{"compound": "cubic MoTa3", "space_group": "Fm-3m", "method": "PBEsol", "unit cell volume (16 atoms) [Å³]": 271.0}
{"compound": "orthorhombic Pt2YKP2", "space_group": "Pmm2", "method": "PBE", "unit cell volume [Å³]": 125.3, "number of formula units Z": 1}
{"compound": "tetragonal Co2SrGe2", "space_group": "I4/mmm", "method": "HSE06", "cell volume V (Z = 2) [Å³]": 172.2}
{"compound": "orthorhombic Sn2IrBa", "space_group": "Cmcm", "method": "r2SCAN", "unit-cell volume [Å³]": 428.8, "number of atoms in the cell": 16}
{"compound": "rhombohedral ZnNi2RhSc4", "space_group": "R-3m", "method": "r2SCAN", "unit-cell volume (hexagonal axes) [Å³]": 397.6, "number of formula units Z": 3}
{"compound": "monoclinic BiSnPt", "space_group": "P2/m", "method": "r2SCAN", "unit-cell volume [Å³]": 151.3, "number of formula units Z": 2, "volume per atom [Å³]": 25.21}
{"compound": "rock-salt lanthanum monotelluride", "method": "PBE+D3", "unit-cell volume (8 atoms) [Å³]": 266.1}
{"compound": "bcc indium", "method": "PET-OMat-S (machine-learned potential)", "volume of the unit cell (2 atoms) [Å³]": 55.31}
{"compound": "orthorhombic W2Ta", "space_group": "Fmmm", "method": "EAM (force field)", "cell volume V [Å³]": 197.4, "number of atoms in the cell": 12}
{"compound": "rhombohedral IrSr3BaS6", "space_group": "R-3c", "method": "r2SCAN", "unit cell volume (hexagonal axes) [Å³]": 1638, "number of atoms in the cell": 66}
{"compound": "tetragonal Pt2Li2B", "space_group": "P4/mbm", "method": "r2SCAN", "unit cell volume (Z = 2) [Å³]": 135.7, "volume per atom [Å³]": 13.57}
{"compound": "trigonal CrMnLiCl6", "space_group": "P312", "method": "r2SCAN", "unit-cell volume (9 atoms) [Å³]": 193.1}
{"compound": "tetragonal Ta17Se4S3", "space_group": "P4mm", "method": "r2SCAN", "cell volume [Å³]": 436.6, "number of formula units Z": 1, "volume per atom [Å³]": 18.19}
{"compound": "Lu2HgS4", "space_group": "Fd-3m", "method": "PBEsol", "cell volume (56 atoms) [Å³]": 1323}
{"compound": "tetragonal lanthanum dicarbide", "method": "B3LYP", "unit cell volume [Å³]": 105.9, "number of atoms in the cell": 6, "volume per atom [Å³]": 17.65}
{"compound": "tetragonal Al2Au2Sr", "space_group": "P4/nmm", "method": "r2SCAN+SOC", "unit cell volume (Z = 2) [Å³]": 210.5}
{"compound": "monoclinic C11H9ClO4", "space_group": "P21", "method": "r2SCAN+rVV10", "volume of the conventional unit cell (Z = 2) [Å³]": 472.0}
{"compound": "monoclinic Cd2AgCu3I8", "space_group": "C2", "method": "HSE06", "unit cell volume (28 atoms) [Å³]": 998.2}
{"compound": "tetragonal Pt4Y2Ge3Si", "space_group": "P-4m2", "method": "r2SCAN", "volume of the unit cell [Å³]": 181.1, "number of formula units Z": 1, "volume per atom [Å³]": 18.11}
{"compound": "tetragonal TiAgLiMgSe4", "space_group": "I-4", "method": "r2SCAN", "cell volume (Z = 2) [Å³]": 406.4}
{"compound": "monoclinic Pb2Sr3Tl2F12", "space_group": "Cm", "method": "r2SCAN", "cell volume V (38 atoms) [Å³]": 703.0}
{"compound": "tetragonal Nd2CaTe8Se2", "space_group": "P-4m2", "method": "vdW-DF3-opt2", "unit cell volume (Z = 1) [Å³]": 393.9, "volume per atom [Å³]": 30.30}
{"compound": "tetragonal SnHfO4", "space_group": "P-4m2", "method": "r2SCAN+SOC", "volume of the unit cell [Å³]": 67.80, "number of formula units Z": 1}
{"compound": "O1-cobalt dioxide", "method": "r2SCAN+U", "unit cell volume (Z = 1) [Å³]": 31.44}
{"compound": "orthorhombic ZrHfCo4Si4", "space_group": "Cmmm", "method": "MACE-MPA-0 (machine-learned potential)", "volume of the conventional unit cell [Å³]": 270.6, "number of atoms in the cell": 20}
{"compound": "tetragonal Lu3Si2F", "space_group": "P-4m2", "method": "PBEsol", "cell volume V [Å³]": 125.7, "number of atoms in the cell": 6}
{"compound": "tetragonal ScCu2O4", "space_group": "P42/mmc", "method": "r2SCAN", "cell volume V [Å³]": 151.5, "number of atoms in the cell": 14}
{"compound": "tetragonal manganese phosphide", "space_group": "P4/nmm", "method": "r2SCAN", "unit cell volume [Å³]": 78.20, "number of atoms in the cell": 4, "volume per atom [Å³]": 19.55}
{"compound": "orthorhombic W3TiN2", "space_group": "Imm2", "method": "r2SCAN", "unit cell volume (12 atoms) [Å³]": 144.0}
{"compound": "orthorhombic Sn3B3O7F", "space_group": "Pna21", "method": "r2SCAN", "unit cell volume [Å³]": 882.6, "number of formula units Z": 4}
{"compound": "NaH", "space_group": "R3m", "method": "BLYP", "volume of the conventional unit cell (hexagonal axes, Z = 6) [Å³]": 173.6, "volume per atom [Å³]": 14.46}
{"compound": "monoclinic ZnHgCd3Te5", "space_group": "Cm", "method": "MACE-MPA-0 (machine-learned potential)", "unit cell volume (20 atoms) [Å³]": 706.3}